Q: What does r2SCAN + SOC give for MnZrSe3 [C2/m]?
A: The MAE per unit volume is 0.13 MJ/m³ and the magneto-crystalline anisotropy energy E_MCA is 0.098 meV per magnetic atom.

Task: estimate the r2SCAN + SOC result for Zr2VNi9 [P4/mmm].
Answer: MAE per unit volume -0.050 MJ/m³, magneto-crystalline anisotropy energy E_MCA -0.046 meV per magnetic atom and spin-only magnetisation 0.11 T